Formula & Symmetry & Theory & Theoretical width of the largest electronic gap close to E$_{F}$ [eV] & Theoretical energy gap between occupied and unoccupied states [eV] \\
\hline
K$_{5}$AuBi$_{2}$ & R$\bar{3}$m, No. 166 & B1WC & 1.029 & 1.029 \\